LaCuOSe(101) (P4/nmm) on an Y2SiO5(11-1) (C2/c) substrate
functional: r2SCAN+rVV10 with HSE06 band edges
valence offset (film less substrate): 3.44 eV
conduction offset (film less substrate): -0.494 eV

Cu2SiS3(010) (Cc) on a TlF(100) (Pbcm) substrate
functional: r2SCAN+rVV10 with HSE06 band edges
valence offset (film less substrate): -0.02 eV
conduction offset (film less substrate): -1.01 eV

Sb2S3(101) (Pnma) on a Cu2GeS3(010) (Cc) substrate
functional: r2SCAN+rVV10 with HSE06 band edges
valence offset (film less substrate): -1.02 eV
conduction offset (film less substrate): -0.46 eV

PrNbO4(22-1) (C2/c) on a RbTmS2(0001) (R-3m) substrate
functional: r2SCAN+rVV10 with HSE06 band edges
remark: 4f levels left out
valence offset (film less substrate): -4.44 eV
conduction offset (film less substrate): -2.38 eV

NaMgAs(101) (P4/nmm) on a RbLaSe2(10-11) (R-3m) substrate
functional: r2SCAN+rVV10 with HSE06 band edges
valence offset (film less substrate): 1.33 eV
conduction offset (film less substrate): 0.22 eV

RbHoS2(10-14) (R-3m) on a Ta2O5(100) (C2/c) substrate
functional: r2SCAN+rVV10 with HSE06 band edges
remark: 4f levels left out
valence offset (film less substrate): 2.70 eV
conduction offset (film less substrate): 1.17 eV

LaOF(100) (P4/nmm) on a HfO2(110) (Fm-3m) substrate
functional: r2SCAN+rVV10 with HSE06 band edges
valence offset (film less substrate): -0.791 eV
conduction offset (film less substrate): 0.171 eV

BaHfN2(001) (P4/nmm) on a CaSe(100) (Fm-3m) substrate
functional: r2SCAN+rVV10 with HSE06 band edges
valence offset (film less substrate): -0.21 eV
conduction offset (film less substrate): -0.91 eV

HgCdTe2(100) (P-4m2) [zincblende (110)] on an AgInTe2(110) (I-42d) substrate, lattice match 2
functional: r2SCAN+rVV10 with dielectric-dependent hybrid r2SCAN band edges
remark: not checked against measurements
valence offset (film less substrate): -0.04 eV
conduction offset (film less substrate): -0.46 eV

Cu2HgSiSe4(110) (Pmn21) on a TbAsO4(110) (I41/amd) substrate
functional: r2SCAN+rVV10 with HSE06 band edges
remark: 4f levels left out
valence offset (film less substrate): 3.52 eV
conduction offset (film less substrate): -1.44 eV

MgI2(0001) (P-3m1) on a Ge2As2Te5(0001) (P-3m1) substrate
functional: r2SCAN+rVV10 with HSE06 band edges
valence offset (film less substrate): -2.03 eV
conduction offset (film less substrate): 1.66 eV

Mg3Sb2(0001) (P-3m1) on a PbI2(0001) (P63mc) [4H polytype] substrate
functional: r2SCAN+rVV10 with HSE06 band edges
valence offset (film less substrate): 2.91 eV
conduction offset (film less substrate): 1.23 eV

BN(0001) (P63/mmc) on a ThSe2(001) (Pnma) substrate
functional: r2SCAN+rVV10 with HSE06 band edges
valence offset (film less substrate): -2.77 eV
conduction offset (film less substrate): 1.70 eV

Cu2ZnSiTe4(110) (I-42m) on a Cs2PtCl6(110) (Fm-3m) substrate
functional: r2SCAN+rVV10 with HSE06 band edges
valence offset (film less substrate): 2.47 eV
conduction offset (film less substrate): 0.19 eV

NaHoS2(10-14) (R-3m) on a SnO2(100) (P42/mnm) substrate
functional: r2SCAN+rVV10 with HSE06 band edges
remark: 4f levels left out
valence offset (film less substrate): 2.53 eV
conduction offset (film less substrate): 2.78 eV

Ag2SO4(011) (Fddd) on a BAs(110) (F-43m) substrate
functional: r2SCAN+rVV10 with HSE06 band edges
valence offset (film less substrate): -1.83 eV
conduction offset (film less substrate): -0.426 eV